DFT results

Within hybrid DFT (HSE06), the aluminum uranium titanium oxide AlUTiO6 in P-31c is found to have a calculated lowest direct bandgap of 3.65 eV. cubic Co3O4(100) deposited on orthorhombic InGaN2(100) [wurtzite (11-20)] was studied in r2SCAN+rVV10 with HSE06 band edges, where its valence band offset ΔE_v (positive if lower in InGaN2) equals -0.363 eV and its conduction band offset ΔE_c (positive if lower in InGaN2) equals 1.24 eV. MnFeAl4 intermetallic in P4/mmm was studied in r2SCAN+DMFT at 600 K with a fixed double counting, paramagnetic, where its band gap of the paramagnetic state from DMFT equals 0.0 eV, its instantaneous local moment (DFT+DMFT) equals 2.16 μ_B and its long-time μ_loc (DMFT) equals 1.18 μ_B. Within r2SCAN+rVV10, cubic LaAlO3(110) with a tetragonal CoPt(100) overlayer (remark: this method failed a lab check: work of separation) is found to have a separation work of 1.67 J/m^2. Electron carriers in magnesium gold aluminum selenide Mg2AuAlSe4 in I-42m was studied in HSE06+SOC, where its Seebeck coefficient S at T = 300 K and doping concentration 1e+18 cm⁻³ equals -273 μV/K, its Seebeck coefficient S at T = 300 K and doping concentration 1e+19 cm⁻³ equals -106 μV/K and its Seebeck coefficient S at T = 300 K and doping concentration 1e+20 cm⁻³ equals -28 μV/K. Sr5Rh14B10 in Fmmm was studied in DFT (r2SCAN), where its bulk modulus B_0 equals 183 GPa. Within hybrid DFT (HSE06), the lanthanum scandium antimonide La5ScSb6 in C2/m (remark: doubtful: it includes the strain energy of another functional's geometry) is found to have a formation energy per atom of -1.4 eV per atom. Ba2PtInO6 in Fm-3m was studied in DFT (r2SCAN), where its D(E_F) with spin-orbit interaction equals 0.55 per eV per atom. Within r2SCAN+rVV10, rhombohedral NaErS2(10-11) with a trigonal La2O3(01-11) overlayer, fit 3 is found to have a separation work of 1.34 J/m^2, a minimum atom–atom distance between film and substrate of 2.25 Å and an interfacial dipole shift of -1.51 eV. Within r2SCAN+SOC, InOAt in Pmmn is found to have a magnitude of the valence-band spin splitting of 0.00 meV, a k-linear spin-splitting coefficient of the valence band of 0.00 eV Å, a conduction-band spin splitting Δ_c of 0.00 meV and a spin-splitting strength α in the conduction band of 0.00 eV Å. Within r2SCAN shifted to the HSE06 gap, SrEu2(AsO4)2 in R-3m is found to have a refractive index for 589 nm light polarised normal to the c axis of 1.90 and a refractive index for 589 nm light polarised parallel to the c-axis of 1.92. Zn2(PO4)(OH) in P-1 was studied in GW (G₀W₀@r2SCAN), where its calculated lowest direct bandgap equals 6.63 eV, its spectral weight of the quasiparticle peak at the VBM equals 0.80, its quasiparticle renormalization factor Z at the CBM equals 0.86, its calculated band gap with SOC equals 6.53 eV and its calculated lowest direct energy gap with spin–orbit effects equals 6.63 eV. Within PET-OMAD-S (machine-learned potential), Ba2Pt intermetallic in R-3m is found to have an elastic modulus C11 of 32.27 GPa, an elastic modulus C12 of 9.36 GPa, an elastic modulus C13 of 10.66 GPa, an elastic modulus C33 of 19.42 GPa and an elastic modulus C44 of -9.39 GPa. Within DFT (r2SCAN), Sr2RhPt3Ga4 intermetallic in P-4m2 is found to have an atomic volume of 19 A^3/atom. the magnesium chromium vanadium oxide Mg2CrV3O11 in P-1 was studied in r2SCAN+U, where its average Mg Bader charge equals 1.78 e, its average Cr Bader charge equals 1.94 e, its average V Bader charge equals 2.32 e and its average O Bader charge equals -1.13 e. Fe3GeO4 in I-42m (at 3 gigapascals) was studied in PBEsol+DMFT (remark: not the ground state), where its largest persistent d-electron local moment in the paramagnet equals 3.790 μ_B and its max. d-shell μ_inst equals 3.825 μ_B. FeNb3(PO4)6 in R3 was studied in r2SCAN+U, where its convex hull distance ΔE_hull equals 0.0 meV per atom and its volumetric mass density equals 3.13 g/cc. Within r2SCAN+rVV10, Pt3Sn(111) bonded to LaOBr(001) (remark: this method failed a lab check: a work of adhesion's change between two substrates) is found to have an ideal work of separation (W_sep) of 0.370 J/m^2, a W_ad (capped at 2γ_metal) of 0.367 J/m^2 and a θ_c of 142 deg. Within DFT (r2SCAN), InAlAsBi in Pmmn (remark: doubtful: it includes the strain energy of another functional's geometry) is found to have a formation energy per atom of -0.1 eV per atom. Within HSE06+SOC, electron carriers in Be2(BO3)(OH) in Pbca is found to have a (S²σ/τ)_max at T = 300 K of 3.2 ×10¹⁰ W/(m K² s) and a (S²σ/τ)_max at T = 900 K of 18 ×10¹⁰ W/(m K² s). Within DFT (r2SCAN), RhPd2Pt2 intermetallic in C2/m is found to have a net spin moment of 0.5 μ_B/atom. Within optB88-vdW, TlGaSeTe in P-6m2 is found to have a formation energy per atom of -0.2 eV per atom. Within r2SCAN with HSE06 band edges, GaAs(110) contacted by Nb3In (remark: this method failed its lab check) is found to have a Schottky barrier height for electrons of 0.45 eV and a Schottky barrier height for holes of 0.78 eV. Within hybrid DFT (HSE06), the manganese scandium selenide MnScSe3 in R-3 is found to have a calculated E_gap of 0.0 eV. A (110)-oriented surface of magnesium mercury telluride MgHg3Te4 in P-43m (outermost layer MgHgTe2, subsurface Hg2Te2, from the bulk band edges) was studied in hybrid DFT (HSE06), where its E_vac − E_VBM equals 5.5 eV. glassy Si-N (11 at.% N, balance Si, ρ = 2.512 g/cm³) was studied in r2SCAN+rVV10 (remark: a learned potential made the glass; this method failed its lab check; its conductivities tend to be low), where its thermal conductivity at 600 K from Allen-Feldman theory equals 0.857 W/(m·K). Within r2SCAN+U, Li2FeV(PO4)2(OH)2 in P-1 is found to have a 3d orbital population per Fe atom (occupied states) of 5.6, a centre of gravity of the occupied Fe 3d states with respect to the top of the valence band of -7.04 eV, a 3d orbital population per V atom (occupied states) of 3.1, a centre of gravity of the occupied V 3d states with respect to the top of the valence band of -2.15 eV, a 1s orbital population per H atom (occupied states) of 0.3 and a centre of gravity of the occupied H 1s states with respect to the top of the valence band of -7.07 eV. La3C3Cl2 in P21/c was studied in DFT (r2SCAN), where its bulk modulus B_0 equals 54 GPa. Within r2SCAN+rVV10, the sodium silver mercury chloride Na2Ag2HgCl6 in C2/m is found to have an atomic volume of 23 A^3/atom. Mn3Co in Immm was studied in r2SCAN+SOC, where its orbital magnetic moment of cobalt with spins along the a axis equals 0.048 μ_B and its Co orbital moment for magnetization along the b axis equals 0.048 μ_B. Within r2SCAN+rVV10, the cesium plutonium chloride Cs3PuCl7 in Cm is found to have a size of the spin moment per plutonium atom with spin-orbit interaction included of 3.66 μ_B and a total spin magnetization with SOC of 3.85 μB per formula unit. Within r2SCAN shifted to the HSE06 gap, SrSn(PO4)2 in C2/c is found to have a photon energy hν at the 1 per micron onset of direct absorption of 6.59 eV, a calculated absorption onset energy minus bandgap of 0.76 eV, a photon energy hν at the 10 per micron onset of direct absorption of 7.13 eV, a direct absorption coefficient at 589 nm of 0.00 per μm and a limiting efficiency of a 0.5-micrometre-thick solar cell based on the direct absorption spectrum of 0.0 %.